Calculated properties

- P6 Pd6 Sr5 (Pmma, #51): DFT (r2SCAN) formation energy -1.07 eV per atom